According to r2SCAN, Mg2AgGa (P4/mmm) has a hyperbolic window width of 0.00 eV and an avg. Im ε_inter for λ from 800 to 2500 nm of 39. According to r2SCAN+U, a neutral O vacancy (V_{O}) in CaMnB2O5 (#14) has a net moment change per monovacancy (ΔM_vac) of 0.00 μB. According to r2SCAN+U, MgGaVO4 (P41) has a number of 4s electrons per gallium atom in filled states of 0.5, a VBM-referenced center of mass of the occupied Ga 4s partial DOS of -7.09 eV, a number of 4p electrons per gallium atom in filled states of 0.7, a VBM-referenced center of mass of the occupied Ga 4p partial DOS of -5.28 eV, a number of 3d electrons per vanadium atom in filled states of 3.1 and a VBM-referenced center of mass of the occupied V 3d partial DOS of -2.06 eV. According to r2SCAN, BaCu3O4 (#65) has an elastic compliance S11 at 0 K of 4.24 1/TPa, an elastic compliance S22 at 0 K of 4.25 1/TPa, an elastic compliance S33 at 0 K of 15.9 1/TPa, an elastic compliance S12 at 0 K of -1.45 1/TPa, an elastic compliance S13 at 0 K of -1.33 1/TPa and an elastic compliance S23 at 0 K of -1.42 1/TPa. According to PET-MAD-S 1.6 (machine-learned potential), Al4CO4 (Cmc21) (+2% uniaxial strain along [010]) has an E_strain of 1.929 meV atom⁻¹ and a uniaxial stress (+ tensile, − compressive) of 2.535 GPa. According to r2SCAN+rVV10 shifted to the HSE06 gap, C9H14N2O2 (#2) has a direct absorption onset at α = 1 μm⁻¹ of 6.00 eV, a computed absorption threshold measured from the band-gap energy of 0.07 eV, a direct absorption onset at α = 10 μm⁻¹ of 6.05 eV, an α_dir(589 nm) of 0.00 per μm and a limiting efficiency of a 0.5-micrometre-thick solar cell based on the direct absorption spectrum of 0.0 %. At the r2SCAN level, Ba4InSn3 (Pmm2) shows a nearest-neighbour In–Sn distance of 2.99 Å, a closest Sn–Sn contact distance of 2.99 Å, a nearest-neighbour Ba–Sn distance of 3.66 Å and a nearest-neighbour Ba–In distance of 3.67 Å. At the r2SCAN level, LaRh3As (#107) shows an average La Bader charge of 1.59 e, an average Rh Bader charge of -0.49 e and an average As Bader charge of -0.10 e. According to r2SCAN, LaTm3Se3S3 (#199) has a ρ_calc of 5.97 g/cm^3 and a formation energy with respect to competing phases of 73 meV atom⁻¹. According to r2SCAN, Sr2Ir3AgSn4 (P-4m2) has a bare Drude plasma energy of 3.76 eV, a lowest unscreened intraband plasma energy over electric-field directions of 2.62 eV, an energy of the lowest-lying plasmon of 12.46 eV, a plasmonic FOM (−Re ε/Im ε) at 633 nm of 0.56, a solar energy absorption of an opaque layer of 37 % and a light transmittance τv of a 10 nm layer of 40 %. At the r2SCAN+rVV10 level, C12H10Br3N2Sb (#2) shows a computed minimum direct band gap of 1.90 eV and a computed band gap with SOC of 1.78 eV. According to GLLB-SC, chalcopyrite MgGeSb2 has a hole eff. mass (directional harmonic avg.) of 0.132 m_e. At the HSE06 level, ZnBiAsO5 (P-1) shows a computed bandgap of 4.68 eV. At the r2SCAN+rVV10 level, orthorhombic Ag2SeO4(011) on top of tetragonal GeO2(110) shows a separation work of 1.00 J/m2, a minimum distance across the interface d_min of 2.02 Å and an interfacial dipole of -1.64 eV. According to r2SCAN+rVV10 with HSE06 band edges, a film of MAX-phase Zr2InN(0001) on α-Li3N(11-20) (remark: this method failed a lab check: a barrier's change between two metals on one substrate) has a ΦBn of 0.462 eV and a ΦBp of 1.55 eV. At the HSE06 level, ordered Ba0.5Sr0.5MgSi (#99) (remark: doubtful: it includes the strain energy of another functional's geometry) shows a ΔEf of -0.44 eV atom⁻¹.